crystal & symmetry & method & remark & result \\
\hline
RhAl3 & P63/mmc & PET-MAD-S 1.6 (machine-learned potential) & - & cell volume 121.7 Å³; number of atoms in the cell 8 \\
SnZnO$_2$ & I4mm, no. 107 & PBE+D3(BJ) & - & unit cell volume 130.0 Å³; number of atoms in the cell 8; volume per atom 16.25 Å³ \\
BeCu2PbTe4 & Ama2 & PBEsol & - & unit cell volume 872.8 Å³; number of atoms in the cell 32 \\
wurtzite AlN & P6$_3$mc, no. 186 & LDA & - & volume of the unit cell 41.02 Å³; number of formula units Z 2 \\
3R-GaSe & - & LDA & - & volume of the conventional unit cell (hexagonal axes, Z = 6) 285.7 Å³ \\
CrSi$_2$ & P6$_4$22, no. 181 & PET-OMAD-S+D3(BJ) (machine-learned potential) & - & volume of the unit cell 101.1 Å³; number of atoms in the cell 9 \\
ZnLi$_2$Br$_4$ & P$\bar{4}$2m, no. 111 & PBEsol & - & volume of the unit cell 186.2 Å³; number of atoms in the cell 7; volume per atom 26.61 Å³ \\
Ti$_2$Bi$_5$O$_{12}$ & C2/m, no. 12 & r2SCAN & - & conventional cell volume 534.3 Å³; number of formula units Z 2; volume per atom 14.06 Å³ \\
Al$_2$InC & P6$_3$/mmc, no. 194 & PET-OMAD-S (machine-learned potential) & - & unit cell volume 117.5 Å³; number of formula units Z 2 \\
InPd$_5$Mg$_2$ & Pbam, no. 55 & r2SCAN & - & volume of the conventional unit cell 253.0 Å³; number of atoms in the cell 16 \\
OsSe2 & P42/mnm & r2SCAN & - & unit-cell volume (Z = 2) 122.6 Å³ \\
TaWCo3Cu & R3m & EAM (force field) & - & conventional cell volume (hexagonal axes) 234.0 Å³; number of formula units Z 3 \\
Rh$_2$YP$_2$ & P4/nmm, no. 129 & PET-OMat-S (machine-learned potential) & - & unit cell volume 160.9 Å³; number of formula units Z 2 \\
Al$_3$CuNi & P3m1, no. 156 & PBEsol & - & unit cell volume 69.81 Å³; number of formula units Z 1; volume per atom 13.96 Å³ \\
FeYC$_2$ & P4/nmm, no. 129 & PET-OMat-S (machine-learned potential) & - & volume of the conventional unit cell (8 atoms) 91.96 Å³ \\
RuNi2Al3 & P4/mmm & r2SCAN & - & cell volume (Z = 1) 73.92 Å³ \\
hcp Y & P63/mmc & r2SCAN & - & volume of the unit cell 66.99 Å³; number of atoms in the cell 2; volume per atom 33.49 Å³ \\
SnRbCsBr$_2$Cl$_4$ & I$\bar{4}$m2, no. 119 & PBE & - & volume of the conventional unit cell (18 atoms) 623.2 Å³; volume per atom 34.62 Å³ \\
AlPt$_2$TiSr & I$\bar{4}$m2, no. 119 & r2SCAN & - & cell volume V (Z = 2) 202.4 Å³ \\
MoIn$_2$O$_3$ & P3, no. 143 & r2SCAN & - & cell volume (54 atoms) 820.8 Å³; volume per atom 15.20 Å³ \\
HgSe & P3$_2$21, no. 154 & PBE & doubtful & unit cell volume (6 atoms) 179.2 Å³ \\
C15 Co$_2$Ti & - & PBEsol & - & unit-cell volume 282.7 Å³; number of formula units Z 8 \\
La$_2$Cs$_2$AsS$_2$ & R$\bar{3}$m, no. 166 & optB86b-vdW & - & volume of the unit cell (hexagonal axes, 42 atoms) 1583 Å³ \\
Ca$_4$PAsO & I4mm, no. 107 & mBEEF & - & unit-cell volume (Z = 2) 317.8 Å³; volume per atom 22.70 Å³ \\